According to r2SCAN+rVV10, Na2Be3Al2F14 (space group P-1) has a formation energy of -3.57 eV per atom.
According to DFT (r2SCAN), UNiGa5 (space group P4/mmm) has a formation energy of -0.41 eV per atom.
At the DFT (r2SCAN) level, lanthanum pentaphosphide (LaP5) (space group P2_1/m) shows a formation energy of -0.69 eV per atom.
At the DFT (LDA) level, YScIn2N4 (space group P4mm) (remark: doubtful: it includes the strain energy of another functional's geometry) shows a formation energy of -1.11 eV per atom.